First-principles data

GeSe2 (space group Fdd2), -1.2% biaxial strain in the (100) plane by r2SCAN meta-GGA -> lattice parameter a 12.52 angstrom, lattice parameter b 23.59 angstrom, c 7.292 angstrom, mass density 4.266 g cm⁻³, mean nearest-neighbour (NN) spacing 2.365 angstrom, min. Se–1NN distance 2.357 angstrom; vs measured: unstrained GeSe2 (layered, α-GeS2 type, P21/c): density 4.39 g/cm³
FePd5 (space group Cmmm) by r2SCAN meta-GGA -> elastic constant C44 94.0 GPa, elastic constant C55 90.2 GPa, elastic constant C66 98.5 GPa
Pd5ZnAl6 (space group P2/m) by r2SCAN meta-GGA -> real relative permittivity (n² − k²) at 633 nm -1.4, ε_2 at 633 nm 11
Cu2MgSnTe4 (space group I-42m) by HSE06 with spin–orbit coupling -> Seebeck coefficient S of the undoped material at 600 K -160 uV/K, Seebeck coefficient S of the undoped material at 900 K -64 uV/K
CrRu2Ir (space group P4/mmm) by r2SCAN meta-GGA -> N_3d(E_F) of Cr in states/(eV·Cr atom) 1.11, N_4d(E_F) of Ru in states/(eV·Ru atom) 1.17, N_5d(E_F) of Ir in states/(eV·Ir atom) 0.66
rutile-like MnC4N6 by r2SCAN meta-GGA -> mass density 1.82 g cm⁻³
HgZnS2 (space group Pmn21), at 300 K by r2SCAN meta-GGA -> median mean free path of heat-carrying phonons 13 nm, median heat-carrier speed 1.6 km/s, median relaxation time of heat-carrying phonons 6.8 ps
Ga5Al2P3Sb4 (space group R3m) by SevenNet-0 (machine-learned potential) (remark: without LO-TO splitting) -> ω_max(Γ) 407 1/cm